compound & space group & system & method & remark & result \\
\hline
tetragonal PdRuHf₂Sb₂ & I4̄2d & - & DFT (r2SCAN) & signs depend on the cell's orientation & piezoelectric modulus e14 0.25 C/m²; piezoelectric modulus e36 0.32 C/m² \\
monoclinic Au₂AsP₂ & C2/m & - & r2SCAN + SOC & The undoped crystal's own electrons and holes change the coefficient by 10 μV/K or more up to 10²⁰ per cm³ at 300 K, up to 10²⁰ at 600 K and up to 10²⁰ at 900 K, and the second set's often at heavier doping and lower temperature too. Those values, of which some even have their sign reversed, hang on the overlap, and on giving electrons and holes the same relaxation time. r2SCAN can close a real gap. HSE06 gives these bands no gap & thermoelectric power of the undoped crystal along its lowest-resistivity direction at 300 K -12 μV K⁻¹; thermoelectric power of the undoped crystal along its lowest-resistivity direction at 600 K -11 μV K⁻¹; thermoelectric power of the undoped crystal along its lowest-resistivity direction at 900 K -9 μV K⁻¹; undoped Seebeck coefficient along the second-best conducting direction at 300 K 29 μV K⁻¹; undoped Seebeck coefficient along the second-best conducting direction at 600 K 53 μV K⁻¹; undoped Seebeck coefficient along the second-best conducting direction at 900 K 48 μV K⁻¹ \\
triclinic Tl₂MgSeSTe₂ & P1 & - & DFT-PBEsol & - & wavenumber of the lowest-lying optical phonon at the Brillouin zone centre (negative if imaginary) 39.76 cm^-1 \\
monoclinic C₁₀H₂₀Br₂GeS₄ & P2/c & - & r2SCAN+rVV10 & - & EFG Vzz (Ge) -5.37 ×10²¹ V/m²; germanium electric field gradient (EFG) asymmetry parameter 0.12; Ge quadrupolar coupling magnitude 25.5 MHz; max. NQR freq. (Ge) 4.24 MHz; EFG Vzz (Br) 32.5 ×10²¹ V/m²; bromine electric field gradient (EFG) asymmetry parameter 0.04 \\
orthorhombic CoTeI & Pmmn & P = 1 GPa & r2SCAN+rVV10 & - & average DOS within approximately ±0.2 eV of the Fermi level 0.358 states/eV per atom \\
tetragonal Ga₂Sr₃O₆ & I4/mmm & - & DFT (r2SCAN) & - & strongest infrared line wavenumber 301 cm^-1; intensity of the strongest IR band 2306 km/mol; total IR intensity 7100 km/mol; maximum polar LO phonon wavenumber 696 cm^-1 \\
tetragonal Cu₃MnSr₂Ge₄ & P4̄m2 & - & DFT (r2SCAN) & - & net spin moment 0.00 μ_B/atom \\
Li2GaVO4 & I-4 & - & HSEsol & - & computed bandgap energy 2.86 eV \\
trigonal SrGeTeO₆ & P312 & O self-interstitial, at the allowed chemical potentials that minimize its formation energy & r2SCAN with HSE06 band edges & - & E_f(q = -2, EF = E_VBM) 11.35 eV \\
half-Heusler TiIrSb & F-43m & (111) surface, ending in Ti over Ir, from the bulk band edges & DFT (r2SCAN) & - & surface ionization energy 3.99 eV \\
rhombohedral WHfAg₂O₆ & R3̄ & - & r2SCAN+D3(BJ) & without LO-TO splitting & top zone-centre optical mode 915 cm^-1 \\
monoclinic BiSb₃S₄F₄ & Pm & - & r2SCAN+D3(BJ) & - & mean interatomic distance between bismuth and its 6 nearest neighbouring atoms 2.598 Å; mean interatomic distance between antimony and its 6 nearest neighbouring atoms 2.575 Å \\
C8H8NO9Pr & P-1 & - & r2SCAN+rVV10 & 4f levels left out & rate of change of the band gap with pressure 7.8 meV/GPa; computed hydrostatic deformation potential of the gap (dE_g/dlnV) -0.23 eV; computed volume deformation potential of the minimum direct band gap 0.03 eV; hydrostatic bulk modulus 29.5 GPa \\
orthorhombic Cu₅Pd₆Cr & Cmmm & - & DFT (r2SCAN) & - & Cr 3d partial density of states at the Fermi level per eV per Cr atom 1.56; Pd 4d partial density of states at the Fermi level per eV per Pd atom 0.30; Cu 3d partial density of states at the Fermi level per eV per Cu atom 0.18 \\
a-Si-N-O (40 at.% N and 20 at.% O, balance Si) & - & vanadium-on-Si substitution, site-averaged value, EF = Ev, elemental references V (bcc, A2) and Si & DFT (r2SCAN) & the same calculation in HSE06 failed its lab check in oxides; a learned potential made the glass & formation energy of the defect with charge +1 0.69 eV; formation energy of the defect with charge 0 1.08 eV; formation energy of the defect with charge -1 2.98 eV; formation energy of the defect with charge -2 6.46 eV \\
In0.25Ga0.75As/In0.0625Al0.625Ga0.3125As0.875Sb0.125 on In0.25Ga0.75As(001) & - & - & HSE06 + SOC & - & CBO (In₀.₀₆₂₅Al₀.₆₂₅Ga₀.₃₁₂₅As₀.₈₇₅Sb₀.₁₂₅ − In₀.₂₅Ga₀.₇₅As) 0.698 eV; VBO (In₀.₂₅Ga₀.₇₅As − In₀.₀₆₂₅Al₀.₆₂₅Ga₀.₃₁₂₅As₀.₈₇₅Sb₀.₁₂₅) 0.165 eV; computed energy gap of In₀.₂₅Ga₀.₇₅As 0.883 eV; computed energy gap of In₀.₀₆₂₅Al₀.₆₂₅Ga₀.₃₁₂₅As₀.₈₇₅Sb₀.₁₂₅ 1.75 eV \\